Calculated properties

compound; space group; functional; result
HfCuGa₂; P4/mmm, tetragonal; BLYP; "cell volume V 67.63 Å³; number of atoms in the cell 4"
CaFe₂SiP; I4mm, tetragonal; HSE06; volume of the unit cell (Z = 2) 145.2 Å³
In₅GaAs₃Sb₃; P3m1, trigonal; MACE-MPA-0 (machine-learned potential); volume of the unit cell (12 atoms) 383.4 Å³
LaIrSiP; P4/nmm, tetragonal; HSE06; "unit cell volume 158.3 Å³; number of formula units Z 2"